DFT results

r2SCAN run on cubic Co2TiGa (Fm-3m) finished: imaginary dielectric function ε2 (interband only) at 3 eV = 23, imaginary dielectric function ε2 (interband only) at 5 eV = 9.7
r2SCAN run on Y2Zr2N3 (C2/m) finished: imaginary dielectric function ε2 (interband only) at 3 eV = 7.4, imaginary dielectric function ε2 (interband only) at 5 eV = 4.6
r2SCAN run on hexagonal YMn3B2 (P6/mmm) finished: imaginary dielectric function ε2 (interband only) at 0.5 eV = 48, imaginary dielectric function ε2 (interband only) at 0.75 eV = 33, imaginary dielectric function ε2 (interband only) at 1 eV = 27, imaginary dielectric function ε2 (interband only) at 1.25 eV = 18, imaginary dielectric function ε2 (interband only) at 1.5 eV = 18, imaginary dielectric function ε2 (interband only) at 2 eV = 18
r2SCAN run on ZnGa4Sn (C2/m) finished: imaginary dielectric function ε2 (interband only) at 0.5 eV = 232, imaginary dielectric function ε2 (interband only) at 0.75 eV = 147, imaginary dielectric function ε2 (interband only) at 1 eV = 100, imaginary dielectric function ε2 (interband only) at 1.25 eV = 69, imaginary dielectric function ε2 (interband only) at 1.5 eV = 51, imaginary dielectric function ε2 (interband only) at 2 eV = 30